First-principles data

At the r2SCAN level, copper metaborate CuB2O4 shows a site magnetic moment (max.) of 0.70 μ_B, a magnetization of 0.00 T and an energy by which FM order is favored over the best competing order of -4 meV per magnetic atom.

According to r2SCAN, SnS with 10^19.11 sodium dopant atoms per cubic centimetre, synthesized at 390 °C with the anion share set to 1 has a log₁₀ of the hole density in cm⁻³ of 19.78, an acceptor level above the valence band maximum of 0.00141 eV and a supersaturation expressed as a chemical potential difference of -0.271 eV.

At the PBEsol level, tetragonal ThRhGe (I41md, tetragonal) shows a mean atomic volume of 20.9 A^3/atom.

According to HSE06@PBE, antifluorite Na2Se (pressure: 1 GPa) has a calculated energy gap of 3.08 eV.

At the r2SCAN level, rhombohedral MnFe4CoSi2 (R3m, rhombohedral) shows a magnetic moment per atom of 1.50 μ_B/atom.

According to PET-OMAD-S (machine-learned potential), Ba3CdF8 (Pm-3m) has a Hill-averaged shear modulus G_H of 20.68 GPa, a modulus of elasticity (Hill average) of 56.57 GPa, a maximum zone-centre vibrational frequency of the computational cell of 330.9 cm⁻¹, a Poisson's ratio from the Hill-averaged bulk and shear moduli of 0.368, a longitudinal wave velocity of the polycrystalline aggregate of 4.319 km s⁻¹ and a v_t (polycrystal) of 1.976 km s⁻¹.

At the r2SCAN level, rock-salt LaTe (Fm-3m) (remark: doubtful) shows an EPC constant λ of 0.497.

At the r2SCAN+rVV10 level, trigonal MnNiSb2 (P-3m1, trigonal) shows a mean atomic volume of 19.0 A^3/atom.

According to GFN1-xTB (tight binding), tetragonal ordered Al0.5Ga0.5P (P-4m2, tetragonal) has a GaP–AlP mixing energy (F-43m endmembers as reference) of -46.26 meV atom⁻¹.

At the r2SCAN level, Li3P7 (P63) shows a density of 1.68 g/cc, an energy above the convex hull of competing phases of 37 meV atom⁻¹ and a cohesive energy (E_coh) of 3.24 eV per atom.

According to PBEsol, cubic MgCu2Al (Fm-3m, cubic) has a mean atomic volume of 13.7 A^3/atom.

At the r2SCAN+rVV10 level, BaSi (Cmcm) (no spin) shows a density of 4.42 g/cc, a cohesive energy (E_coh) of 4.08 eV per atom and an electronic density of states at the Fermi level N(E_F) of 0.246 per eV per atom. Experimentally, BaSi (Cmcm) has a density of 4.433 g/cm³ (X-ray).

At the HSEsol level, orthorhombic CsAlPoTe (I212121, orthorhombic) shows a calculated E_g^dir of 2.40 eV, a density of 5.17 g/cc and an energy above the convex hull of competing phases of 59 meV atom⁻¹.

According to HSE06, orthorhombic WMo2S6 (Cmcm, orthorhombic) has a calculated E_g^dir of 1.43 eV.

At the PBEsol level, cubic RuWMo2 (Fm-3m, cubic) shows a lowest Γ-point phonon frequency excluding acoustic modes (imaginary reported as negative) of -58.33 cm⁻¹.

According to r2SCAN with the coupling to phonons, cubic Sc3AlO (Pm-3m, cubic) has a r2SCAN Sommerfeld coefficient of 10.63 mJ/(mol K²).